When Hg2GaTe3Br (P2_1, no. 4) (temperature: 300) is calculated with Boltzmann equation in r²SCAN+rVV10, the isotropically averaged lattice contribution to the thermal conductivity at 300 K (vdW-corrected r2SCAN) is 0.40 W m-1 K-1, the worst-direction phonon thermal conductivity kph at 300 K (Boltzmann transport, r2SCAN) is 0.35 W m-1 K-1, the max-to-min anisotropy ratio of the phonon thermal conductivity at 300 K from r²SCAN BTE calculations is 1.38, the mean relative phonon linewidth at 300 K (BTE, r2SCAN) is 4.78 % and the fractional contribution of intermode tunnelling to κph at T = 300 K from the phonon Boltzmann equation in r2SCAN is 18.13 %.